DFT results

Crystal  Symmetry  Theory  Result
intermetallic LaSn  P2<sub>1</sub>/m, no. 11  hybrid DFT (HSE06)  cell volume (Z = 2) 127.8 Å³; volume per atom 31.94 Å³
BaTiF<sub>6</sub> (barium hexafluorotitanate)  R-3m, no. 166  DFT (r2SCAN)  cell volume V (hexagonal axes) 343.2 Å³; number of atoms in the cell 24
ScTaO<sub>4</sub> (scandium tantalate)  Cmmm, no. 65  DFT (PBE)  conventional cell volume 145.1 Å³; number of formula units Z 2
Mg2CdZn2S5  I-4m2  MS-PBEl  unit cell volume 448.5 Å³; number of formula units Z 2
Ca2AlVO6  Fm-3m  DFT (PBEsol)  cell volume V 412.3 Å³; number of formula units Z 4; volume per atom 10.31 Å³
IrSF  R-3m, no. 166  r2SCAN+rVV10  volume of the unit cell (hexagonal axes, Z = 6) 283.7 Å³; volume per atom 15.76 Å³
gold copper lead telluride (Au<sub>2</sub>CuPbTe<sub>4</sub>)  Fmm2, no. 42  HSEsol  volume of the unit cell 957.7 Å³; number of atoms in the cell 32
intermetallic ScZr<sub>2</sub>Ir<sub>3</sub>  P-3m1, no. 164  DFT (r2SCAN)  unit cell volume (6 atoms) 105.1 Å³; volume per atom 17.52 Å³
CuCl<sub>2</sub> (copper(II) chloride)  Pnnm, no. 58  r2SCAN+D4  unit cell volume (Z = 2) 129.4 Å³
Na<sub>2</sub>O (sodium oxide)  P4<sub>2</sub>/mnm, no. 136  DFT (r2SCAN)  volume of the unit cell (6 atoms) 98.19 Å³
beta-mercury sulfide  -  MACE-MPA-0 (machine-learned potential)  cell volume (8 atoms) 217.1 Å³
intermetallic WIr<sub>4</sub>Ag<sub>3</sub>  I4/mmm, no. 139  PET-OMat-S (machine-learned potential)  cell volume V (16 atoms) 252.2 Å³